Compound  Space group  System  Functional  Remark  Result
ZrP2Se6  R3  -  r²SCAN and r²SCAN+rVV10  -  static k value 10
KTl2Co2F7  C2  -  r²SCAN+U  -  c-axis electron effective mass 0.70 m_e; effective mass of electrons along the crystallographic b axis 0.79 m_e; effective electron mass along a* 42 m_e
Ni7Mg  Fm-3m  +1% biaxial strain in the (001) plane, other dimensions held  r2SCAN meta-GGA  -  density of states within about 0.2 eV of the Fermi energy 0.986 states/eV per atom; spin polarization near E_F -66.80 %; highest spin moment of any atom 0.766 μB
cubic Ba2BiInO6  #201  -  r2SCAN meta-GGA  -  V/N 15 Å3/atom
C40 chromium disilicide  -  ε_biax = -1.5% in the (0001) plane  PBEsol+DMFT  -  max. long-lived d moment (PM state) 0.065 μB; largest instantaneous d-electron local moment 1.790 μB
tetragonal Ag2CdSe4Si  #121  -  r²SCAN+rVV10  -  V/N 25 Å3/atom
cubic cadmium telluride (111)B/rhombohedral molybdenum disulfide (0001) heterointerface  -  -  r²SCAN+rVV10 with HSE06 band edges  -  VBM of the film relative to the substrate 0.615 eV; CBM of the film relative to the substrate 0.496 eV
Mg2ZrGa  P4/mmm  -  r2SCAN meta-GGA  -  optical absorption per unit volume of a small spherical particle in water between 400 and 700 nm 16 μm²/μm³; optical absorption per unit volume of a small spherical particle in water between 700 and 1350 nm 5.4 μm²/μm³
tetragonal Ge2La5Te  #140  -  r2SCAN meta-GGA  -  magnetization M 0.4 μB/atom
hexagonal GdPdZn  #189  -  r2SCAN meta-GGA  -  mass density 9.18 g cm⁻³; ΔE vs. competing phases 11 meV atom⁻¹; E_coh per atom 3.91 eV per atom; DOS at the Fermi level 0.67 per eV per atom
Ir7Cd  Fm-3m  -  DFT (PBEsol)  -  compression modulus 334 GPa
LuAlB4  Pbam  -  r2SCAN meta-GGA  -  DOS at E_F 0.12 per eV per atom
monoclinic Co2SSe  #3  -  r²SCAN+rVV10  -  compression modulus 26 GPa
orthorhombic strontium trisulfide (SrS3)  #41  S-site As (As_S), Wyckoff site 4a, x = 0, y = 0, z = 0.46  r²SCAN+rVV10 with HSE06 band edges  further charges may be stable  trap level E_t − E_v (1−/0) 0.91 eV; trap depth E_c − E_t (1−/0) 1.12 eV
tetragonal Al2Au2Tb  #129  -  r2SCAN meta-GGA  -  shear modulus 39.9 GPa; Young's modulus 107 GPa; Poisson's ratio (μ) 0.34; mass density 10.3 g cm⁻³; bulk modulus under hydrostatic loading 114 GPa; elastic anisotropy index Aᵁ 0.18
tetragonal SSiY2  #123  -  HSEsol  -  density of states within about 0.2 eV of the Fermi energy 0.138 states/eV per atom; G_VRH 56.43 GPa; Young's modulus E in the Hill approximation 138.7 GPa; C11 145.0 GPa; C12 80.14 GPa; C13 23.35 GPa
orthorhombic LuMoNa2O8P  #73  Mo-on-Lu antisite defect (Mo_Lu)  r²SCAN with HSE06 band edges  -  FWHM at 300 K of the luminescence from electron capture by a centre of charge +2 0.79 eV
monoclinic gallia  -  O-site C next to Ga-site Sn (C_O–Sn_Ga)  HSE06 hybrid DFT  C_O–Sn_Ga(+5) may not be converged; C_O(+5) may not be converged  binding energy E_b for Fermi level at the host's own trapped hole's level (isolated defects minus complex) -1.27 eV
orthorhombic N3ScTi2  #71  -  PET-MAD-S 1.6 (machine-learned potential)  -  V/N 10 Å3/atom
monoclinic LaMnO6RbW  #4  -  r²SCAN+U  -  absolute local spin moment on Mn including SOC 4.20 μB
cubic Br6Fr2Nb  #225  (110) surface, t_film = 3.8 Å  DFT (PBEsol)  -  surface energy γ 0.1 J m⁻²
C14 Laves phase EuMg2  -  (10-10) surface, t_film = 10.8 Å  DFT (PBEsol)  doubtful  density of states within about 0.2 eV of the Fermi energy 1.112 states/eV per atom
rhombohedral As2CaIn2  #166  -  r²SCAN with spin–orbit coupling  -  spin splitting ΔE_VB 0.00 meV; k-linear spin-splitting coefficient of the valence band 0.00 eV Å; conduction-electron spin splitting 0.00 meV; spin-splitting coefficient α for conduction electrons 0.00 eV Å
tetragonal dimagnesium cobalt pentahydride (Mg2CoH5)  #129  (201) surface, outermost layer 2 H (out of CoH4), subsurface half a layer of Mg, CoH2 (out of CoH4) and Mg2H2, from the bulk band edges  HSE06 hybrid DFT  -  surface EA 2.6 eV